{"formula": "cubic IrYb", "sg": "Pm-3m, cubic", "xc": "DFT-r2SCAN", "remark": "metallic, and in good metals electrons carry most of the heat", "Pugh's ductility index (B/G)": 2.86, "longitudinal wave velocity [km/s]": 3.52, "shear-wave speed cs [km/s]": 1.72, "mean sound velocity vm [km/s]": 1.93, "θ_Debye [K]": 215, "minimum phonon thermal conductivity [W m-1 K-1]": 0.54}
{"formula": "orthorhombic RhMo3V4", "sg": "Pmmm, orthorhombic", "xc": "DFT-r2SCAN", "R at λ = 450 nm [%]": 58, "R at λ = 550 nm [%]": 61, "R at λ = 633 nm [%]": 66, "R at λ = 650 nm [%]": 66}
{"formula": "triclinic AgS2O6F2", "sg": "P-1, triclinic", "xc": "r2SCAN+rVV10", "hole DOS mass mdh [m0]": 7.2, "effective density of states in the valence band at 300 K [cm^-3]": 4.9e+20, "energy offset ΔE to the next same-spin valence band [eV]": 0.01}
{"formula": "tetragonal VP2H8Br6", "sg": "I4/m, tetragonal", "xc": "r2SCAN+rVV10", "mean net atomic charge of V from Bader analysis [e]": 1.74, "mean net atomic charge of P from Bader analysis [e]": 2.60, "mean net atomic charge of H from Bader analysis [e]": -0.47, "mean net atomic charge of Br from Bader analysis [e]": -0.53}
{"formula": "tetragonal Ag2SrO2", "sg": "I4_1/amd, tetragonal", "xc": "DFT-r2SCAN", "slope of Eg versus pressure [meV/GPa]": -4.2, "calculated band gap volume deformation potential [eV]": 0.27, "calculated direct-gap volume deformation potential aV [eV]": 0.27, "bulk modulus (K) [GPa]": 64.7}
{"formula": "beta-Ga2O3", "case": "F_O–Sn_Ga complex", "xc": "DFT-HSE06", "remark": "shallow levels aren't counted", "highest stable charge state [e]": 2, "lowest stable q [e]": 0}
{"formula": "a-Zr–Al–O (18.2 at.% Zr, 18.2 at.% Al and 63.6 at.% O)", "case": "La_Zr, arithmetic mean over sites", "xc": "DFT-r2SCAN", "remark": "the same calculation in HSE06 failed its lab check; a learned potential made the glass", "charge-state transition level (0/-1) referenced to the VBM [eV]": 0.49}
{"formula": "BaHfAs2O8", "sg": "C2/m", "case": "at 8 GPa", "xc": "DFT-PBEsol", "minimum optical phonon frequency ω_min at the Γ point (imaginary modes negative) [cm⁻¹]": 37.15, "mean clamped-ion dielectric constant": 3.598, "n∞ (orientational average)": 1.897}
{"formula": "tetragonal EuLi2GeS4", "sg": "I-42m, tetragonal", "observed": "density = 3.694 g/cm³ (tetragonal, 173 K, calculated from X-ray cell)", "xc": "DFT-r2SCAN", "modulus of rigidity [GPa]": 26.6, "Young modulus [GPa]": 66.7, "Poisson's ratio σ": 0.25, "density ρ [g/cm3]": 3.70, "bulk modulus (K) [GPa]": 44.4, "universal anisotropy index A^U": 0.27}
{"formula": "trigonal Sn2LaGe2", "sg": "P-3m1, trigonal", "case": "cell parameters taken from LaGa2Ge2", "xc": "DFT-HSE06", "electronic density of states near the Fermi level (within about 0.2 eV) [states/eV per atom]": 0.440}
{"formula": "orthorhombic In9Cd2Na3 (110) surface", "sg": "Immm, orthorhombic", "xc": "r2SCAN+rVV10", "surface formation energy [J/m²]": 0.6}
{"formula": "rhombohedral Sc2CF2", "sg": "R-3m, rhombohedral", "xc": "GLLB-SC", "electron effective mass [m0]": 0.72}